r2SCAN run on WPt2 (space group Immm), at 300 K (remark: metallic, and in good metals electrons carry most of the heat; the lattice part leaves out scattering by electrons, so may be too high) finished: electronic thermal conductivity κe at 300 K estimated using the Wiedemann-Franz law = 45 W/(m K), a-axis phonon thermal conductivity κph = 21 W/(m K), κL along b = 12 W/(m K), c-axis lattice thermal conductivity = 10 W/(m K)
r2SCAN run on Y5Ge4 (space group Cmce, No. 64), 600 K (remark: metallic, and in good metals electrons carry most of the heat; by r2SCAN, their part is 6.7 W/(m K) at 300 K; the lattice part leaves out scattering by electrons, so may be too high) finished: lattice thermal conductivity along the a axis within a single 100 nm grain = 1.1 W/(m K), intragranular κ_lat along the b axis (grain size 100 nm) = 1.1 W/(m K), lattice thermal conductivity κL of an individual 100 nm crystallite along the c axis = 1.2 W/(m K)
r2SCAN+rVV10 run on InAu2SbSe4 (space group P1, No. 1) finished: In-site Vzz = -12.3 ×10²¹ V/m², ηQ(In) = 0.48, magnitude of CQ(In) = 230 MHz, position of the highest-frequency peak in the indium NQR spectrum = 37.6 MHz, Sb-site Vzz = -12.8 ×10²¹ V/m², ηQ(Sb) = 0.04
r2SCAN+rVV10 run on non-crystalline S39As33Se28 (remark: a learned potential made the glass; this method failed its lab check; its conductivities tend to be low) finished: vibrational thermal conductivity at 600 K in the Allen–Feldman model = 0.143 W/(m K)
r2SCAN+U run on FeSe3O9 (space group Cc, No. 9) finished: n(Fe 3d) per atom summed over filled states = 6.1, normalized first moment of the occupied Fe 3d projected density of states about the VBM = -3.28 eV, n(Se 4p) per atom summed over filled states = 1.6, normalized first moment of the occupied Se 4p projected density of states about the VBM = -6.62 eV, n(O 2p) per atom summed over filled states = 4.7, normalized first moment of the occupied O 2p projected density of states about the VBM = -4.13 eV
r2SCAN+rVV10 run on Mo6AgSe6 (space group C2/m, No. 12) finished: unscreened intraband plasma energy = 1.48 eV, minimum Drude plasma frequency over polarization directions = 0.45 eV, ħω of the lowest plasmon = 20.56 eV, solar energy absorption of an opaque layer = 60 %, luminous transmittance T_lum for a 10 nm thin film = 27 %, energy width ΔE of the hyperbolic window = 0.15 eV
r2SCAN run on Sr6MgSi2 (space group Immm) finished: enthalpy of formation = -0.26 eV/atom
r2SCAN shifted to the HSE06 gap run on BaSbO2F (space group Cmcm, No. 63) finished: direct absorption edge (α = 1 μm⁻¹) = 4.90 eV, computed absorption onset relative to the band gap = 0.90 eV, direct absorption edge (α = 10 μm⁻¹) = 5.21 eV, α at 589 nm (direct transitions only) = 0.00 per μm, photovoltaic efficiency limit of a 0.5 μm film from direct optical transitions = 0.0 %
r2SCAN run on Ag3Mn (space group Pm-3m, No. 221) (remark: not the ground state) finished: elastic tensor component C12 = 90.21 GPa, elastic tensor component C44 = 54.91 GPa, largest local magnetic moment (spin contribution) = 4.347 μ_B, Voigt-Reuss-Hill Poisson ratio ν_VRH = 0.352, polycrystalline P-wave velocity = 3.963 km s⁻¹, vt (polycrystal) = 1.893 km s⁻¹
LDA run on InGa7Te2Se6 (space group P3m1) (remark: doubtful: it includes the strain energy of another functional's geometry) finished: enthalpy of formation = -0.43 eV/atom
r2SCAN run on PtYMgGe2 (space group I-4m2, No. 119) finished: wavenumber of the lowest-lying optical phonon at the Brillouin zone centre (negative if imaginary) = 76.67 cm-1
r2SCAN run on Ru5Nb2GeB2 (space group P4/mbm, No. 127) finished: L* (CIELAB colour) = 79, a* = -2, yellowness (b*) = 2, C* (CIELAB color) = 3
r2SCAN+DMFT at 600 K with a fixed double counting run on Fe8Nb3Zr (space group P-4m2, No. 115), double counting: fixed, bands: r2scan, kelvin: 600 finished: magnetic-ion share of the DMFT DOS at the gap edge where that share is smaller (0 if gapless or if a wide band sets the gap) = 0.00 %
r2SCAN+U+rVV10 run on MnH2Br4 (space group P-1, No. 2) finished: distance between the nearest hydrogen and bromine atoms = 1.47 Å, distance between the nearest manganese and bromine atoms = 2.65 Å
r2SCAN run on (100)-oriented InZn3Sr3 surface (space group Cmcm, No. 63), top layer InZn3Sr3, then InZn3Sr3 finished: azimuthally averaged tensile surface stress = 0.7 N/m
LDA run on W2CuAl (space group Pmmm) finished: enthalpy of formation = 0.16 eV/atom
r2SCAN run on BaCaAu2Ga2 (space group P-3m1) finished: reflectance at 450 nm = 62 %, reflectance at 550 nm = 67 %, reflectance at 633 nm = 57 %, reflectance at 650 nm = 57 %
r2SCAN run on (10-12)-oriented Zn2CaAs2 surface (space group P-3m1, No. 164), top layer As, then Zn finished: outward relaxation of surface As atoms relative to the slab center = 0.07 Å
HSE06+SOC run on Hg3MgSe4 (space group P-43m, No. 215), conduction-band electrons finished: largest ratio of power factor to scattering time at 300 K = 0.99 ×10¹⁰ W/(m K² s), largest ratio of power factor to scattering time at 600 K = 2.8 ×10¹⁰ W/(m K² s), largest ratio of power factor to scattering time at 900 K = 5.1 ×10¹⁰ W/(m K² s)
r2SCAN+rVV10 run on Np2BiK3Se6 (space group C2/m, No. 12) finished: separation of the two highest valence bands in the VBM spin channel = 0.00 eV
r2SCAN run on Al7Pd2Mg3 (space group R-3m, No. 166) finished: ε1 at 633 nm = -14, dielectric loss factor ε″ at 633 nm wavelength = 29
r2SCAN run on Cu2YCeSi2 (space group P-3m1, No. 164) finished: wavelength of the dip in R(λ) = 410 nm, minimum reflectance of the dip = 31 %
r2SCAN+U run on VSb3P4O16 (space group Pm, No. 6) finished: E_above_hull = 88 meV/atom, density = 4.11 g cm⁻³, formation enthalpy with spin-orbit coupling = -2.142 eV/atom
r2SCAN+D3(BJ) run on h-W2N3, freestanding sheet, 1 layer thick finished: energy of cleavage = 0.62 J m-2